DFT results

According to r²SCAN, DyAu3Al7 (space group R-3c) has a mean Bader charge (Dy) of 1.62 e, a mean Bader charge (Au) of -3.70 e and a mean Bader charge (Al) of 1.36 e.
At the r²SCAN level, Ho3Tl5 (space group Cmcm) shows a permittivity at 633 nm (ε1) of -6.9 and a permittivity at 633 nm (ε2) of 22.
According to r2SCAN+rVV10, Fm-3m MgO(100) on R-3m KHoS2(10-14) has a work of separation of 0.359 J/m², a shortest distance across of 2.84 Å and an interface dipole of 0.321 eV.
According to r²SCAN, LaAg2Zn3 (space group P6/mmm, No. 191) has a field gradient Vzz (Zn) of -2.94 ×10²¹ V/m², a field gradient's asymmetry (Zn) of 0.21, a quadrupole coupling size (Zn) of 8.68 MHz and a highest NQR line (Zn) of 2.58 MHz.
According to r2SCAN+rVV10, KLi2AsSe4 (space group I-42m, No. 121) has a mean Bader basin volume (K) of 20.3 Å³, a mean Bader basin volume (Li) of 4.2 Å³, a mean Bader basin volume (As) of 17.2 Å³ and a mean Bader basin volume (Se) of 39.0 Å³.
According to r²SCAN, PtRhO4 (space group P2/m, No. 10) has a log moment slope with log volume of 0.09 and a hydrostatic bulk modulus of 223 GPa.
According to r2SCAN+rVV10, V8N (100) [P42/mnm] on a SrMg2N2 (10-11) [P-3m1] substrate (remark: this method failed a lab check: work of separation) has a work of separation of 2.41 J/m².
At the r2SCAN+U+rVV10 level, KMoCl5 (space group C2/c, No. 15) shows an electron mass within layers of 2.6 m_e, an electron density of states mass of 9.8 m_e, an effective density of conduction states at 300 K of 7.7e+20 per cm³, a distance to the next conduction band of its spin of 0.00 eV, a hole mass of 16 m_e and a hole mass within layers of 16 m_e.